Bi3FeMo2O12 (C2/c) | RPBE (remark: of the electrons alone, at long wavelengths) | refractive index 2.38 | birefringence 0.198
AgAl5S8 (silver aluminum sulfide) (F-43m) | DFT (r2SCAN) | refractive index 2.439
Sr2CuO2Cl2 (I4/mmm) | HSEsol (remark: of the electrons alone, at long wavelengths) | refractive index 1.97 | birefringence 0.144
cubic perovskite KZnF3 | B3LYP (remark: of the electrons alone, at long wavelengths) | refractive index 1.48 | birefringence 0.000 [expt.: refractive index 1.53 (at 589 nm)]
K2Mo2O7 (potassium molybdenum oxide) (P-1) | r²SCAN+D3 (remark: of the electrons alone, at long wavelengths) | refractive index 1.79 | birefringence 0.225
BaZnF4 (barium zinc fluoride) (Cmc21) | HSEsol (remark: of the electrons alone, at long wavelengths) | refractive index 1.53 | birefringence 0.0318 [expt.: refractive index 1.499 (at 1060 nm, least principal value)]
zinc-blende GaP (F-43m) | r²SCAN0 (remark: of the electrons alone, at long wavelengths) | refractive index 2.90 | birefringence 0.000 [expt.: refractive index 3.37 (sphalerite)]
CaC2-type BaO2 | revPBE (remark: of the electrons alone, at long wavelengths) | refractive index 1.86 | birefringence 0.0235 [expt.: refractive index 1.85 (at 589 nm, greatest principal value)]
3R-CuAlO2 | hybrid DFT (HSE06) (remark: of the electrons alone, at long wavelengths) | refractive index 2.14 | birefringence 0.260